First-principles data

Calculations on ThUBe26 in F432, #209 with r²SCAN yield a magnetic moment of 0.09 μB per atom.

Calculations on MoP in P-6m2, #187 (uniaxial [0001] strain of -0.8%) with LDA (VWN) yield a density of states within about 0.2 eV of the Fermi level of 0.387 states/eV per atom and a mean Fermi velocity of 6.272 10⁵ m/s.

With PBEsol, we obtain for NbVN2 in P-6m2 a lattice constant a of 2.864 Å, a lattice constant c of 5.307 Å, a density of 7.570 g/cm³ and a mean distance to the nearest neighbour of 2.097 Å.

With r²SCAN, we obtain for Tl3Cu4Te4 in I4/mmm, #139 (ISPIN = 1) a volume of 26.0 Å³ per atom.

Calculations on orthorhombic BaCl2 with r2SCAN+rVV10 yield a density of 3.99 g/cm³ and a cohesive energy of 4.65 eV/atom. As measured, it has a density of 3.9 g/cm³ (298 K) and a cohesive energy of 4.42 eV per atom (heats of formation).

Calculations on a sheet of As2Se3 (-1.2% uniaxial strain along a shortest lattice vector) with PBEsol yield an ionization energy of 5.05 eV.

With r2SCAN+rVV10, we obtain for Cs2MoBr6 in I4/mmm, #139 a largest atomic moment of 1.47 μB, a magnetisation of 0.00 T and a lead of parallel spins over the best other order of -7 meV per magnetic atom.

Calculations on MnFe2N in I4/mmm, #139 (transition: Curie) with PBE force theorem, Monte Carlo yield a Curie temperature by the force theorem of 1275 K.

With PBE, we obtain for La3Al2Si2O5 in Cmmm a magnetic moment of 0.00 μB per atom.

With r2SCAN+U, we obtain for Mn2SiO4 in Pnma, #62 a formation energy of -2.53 eV per atom. Experiment gives it a formation enthalpy of -1730.5 kJ/mol (298 K).

Calculations on TaNb in Pm-3m, #221 with PET-OMAD-S (machine-learned potential) yield a volume of 17.6 Å³ per atom.

Calculations on a sheet of MoReS4 in Pm, #6 (1-layer) with PBE+D3(BJ) yield a cleavage energy of 0.58 J/m².

With r²SCAN, we obtain for KGd(CO3)2 in C2/c, #15 a formation energy of -2.29 eV per atom.

Calculations on NiCuAl2 in P4/mmm, #123 with LDA yield a formation energy of -0.50 eV per atom.

Calculations on HgZn2 in P6/mmm, #191 with r2SCAN+rVV10 yield a volume of 17.9 Å³ per atom.

With PBEsol, we obtain for TiPt2 in Cmmm, #65 an elastic Debye temperature of 345.6 K.